Calculated properties

* Ho3PrS6 (P2_1/m), point defect H_i, in the growth limit that most favours this defect: r²SCAN with HSE06 band edges defect formation energy at the valence band maximum (q = +1) 0.17 eV, defect formation energy at the valence band maximum (q = -1) 3.05 eV
* Li4MnV3P4O16 (Pm): r²SCAN+U average Bader charge of Li 0.91 e, average Bader charge of Mn 1.60 e, average Bader charge of V 1.58 e, average Bader charge of P 3.86 e, average Bader charge of O -1.59 e
* Cs3Tl(SO4)2 (P-3m1): r²SCAN shifted to the HSE06 gap direct-transition absorption onset at α = 1 × 10⁴ cm⁻¹ 6.38 eV, computed onset–gap separation (E_onset − E_gap) 0.63 eV, direct-transition absorption onset at α = 10 × 10⁴ cm⁻¹ 6.49 eV, direct optical absorption coefficient α at λ = 589 nm 0.00 per μm, ideal solar conversion efficiency of a 0.5 micron thick PV cell without phonon-assisted absorption 0.0 %
* Sr2Ge2Se5 (P2_1/c): r²SCAN+rVV10 mh* (14° from a) 0.76 m0, hole effective mass mh* at 14° from the (001) normal 1.6 m0, hole effective mass along the b axis 4.2 m0
* PdRh2Mg3 (P4/mmm): r2SCAN perceptual lightness L* 82, a* -1, b* 7, chroma (C*ab) 7
* Fe2MnKBr8 (P1): r²SCAN+U+rVV10 effective mass mn* for electrons 7° away from [1−10] 2.4 m0, effective mass mn* for electrons 7° away from [110] 16 m0
* monoclinic InSe: evGW0@r²SCAN computed smallest direct gap 2.065 eV [expt.: InSe (rhombohedral, R3m): smallest direct gap = 1.35 eV]
* Mg6YLa (P-6m2): r2SCAN average Bader charge of La 0.59 e, average Bader charge of Y 1.08 e, average Bader charge of Mg -0.28 e
* BiSnAg6 (P-6m2): r2SCAN average Bader charge of Ag -0.05 e, average Bader charge of Sn 0.20 e, average Bader charge of Bi 0.12 e
* Al4PdRh3 (P4/mmm): r2SCAN second-order elastic constant C11 326 GPa, second-order elastic constant C12 128 GPa, second-order elastic constant C13 164 GPa, second-order elastic constant C33 253 GPa, second-order elastic constant C44 114 GPa, second-order elastic constant C66 105 GPa
* amorphous Ge0.27Sb0.1Te0.29Se0.34: r²SCAN with HSE06's shift (remark: a learned potential made the glass; this method failed a lab check: Tauc gap, between like materials) computed optical band gap Eg from the Tauc plot 0.897 eV
* orthorhombic MnLiO2: r²SCAN+U Li-projected ⟨ωph⟩ 321 cm⁻¹, Mn-projected ⟨ωph⟩ 283 cm⁻¹, O-projected ⟨ωph⟩ 425 cm⁻¹
* IrFePuU (F-43m): r2SCAN magnitude of ms(U) with SOC 1.13 μB, magnitude of ms(Pu) with SOC 4.39 μB, magnitude of ms(Fe) with SOC 2.86 μB, magnitude of ms(Ir) with SOC 0.28 μB, net spin moment μS from a spin-orbit calculation 3.14 μB per formula unit
* Co2TiSi2 (I4/mmm): PBEsol incompressibility 196 GPa
* AlNiCa2O5 (Ima2): r2SCAN shear modulus of elasticity 67 GPa, modulus of elasticity 174 GPa
* ZnKCsH4 (Cmcm): r2SCAN K quadrupolar coupling constant CQ (absolute value) 4.68 MHz, position of the highest-frequency peak in the potassium NQR spectrum 2.35 MHz, Vzz at the Zn nucleus -0.95 ×10²¹ V/m², EFG asymmetry parameter η at the Zn site 0.59, Zn quadrupolar coupling constant CQ (absolute value) 2.80 MHz, position of the highest-frequency peak in the zinc NQR spectrum 0.793 MHz
* C2H8FN4O4P (Cc): r²SCAN+rVV10 Vzz at the P nucleus 7.02 ×10²¹ V/m², EFG asymmetry parameter η at the P site 0.87, Vzz at the F nucleus 16.6 ×10²¹ V/m², EFG asymmetry parameter η at the F site 0.06
* ZrPdZn2 (P21/m): r2SCAN resistivity × MFP, worst axis 14.4 ×10⁻¹⁶ Ω m²
* BaSb2O6(11-20)/SrGa4O7(100) interface: r²SCAN+rVV10 with HSE06 band edges band offset VBM(BaSb2O6) − VBM(SrGa4O7) -1.14 eV, band offset CBM(BaSb2O6) − CBM(SrGa4O7) -0.645 eV
* tetragonal BiOI (P4/nmm): r²SCAN+rVV10 formation enthalpy -1.10 eV/atom
* Ti7ZrBa8O24(110) slab (I4mm), terminated by a half layer of O, with Ba4Ti4O4 beneath, from the bulk band edges: r2SCAN CBM depth below vacuum 2.99 eV
* Sr2YCu2FeO7 (Ima2): HSE06 maximum absolute local magnetic moment on Fe (atomic-sphere integration) 3.74 μB, maximum absolute local magnetic moment on Cu (atomic-sphere integration) 0.68 μB, maximum absolute local magnetic moment on O (atomic-sphere integration) 0.18 μB
* Bi3O2S3 (I4/mmm): r2SCAN formation enthalpy -0.79 eV/atom
* Sc4BSe3 (Cmmm): r2SCAN reflectivity (450 nm) 29 %, reflectivity (550 nm) 29 %, reflectivity (633 nm) 34 %, reflectivity (650 nm) 35 %